Calculated properties

Formula & Symmetry & Method & Remark & B/G ratio & Longitudinal wave velocity [km s⁻¹] & Transverse sound velocity [km s⁻¹] & Mean sound velocity vm [km s⁻¹] & TD [K] & Minimum lattice thermal conductivity [W/m·K] \\
\hline
BiInS₅Sr₂ & Cmc2₁ & r2SCAN+rVV10 & - & 1.91 & 4.15 & 2.31 & 2.57 & 262 & 0.57 \\
Ag₁₂Ca & I4/mmm & DFT (r2SCAN) & metallic, and in good metals electrons carry most of the heat & 3.73 & 3.63 & 1.62 & 1.82 & 203 & 0.54 \\